Calculated properties

Within DFT-HSE06, Sc5Co4Si [P4/mmm] (remark: doubtful) is found to have a spin polarisation near the Fermi level of 0.74 %.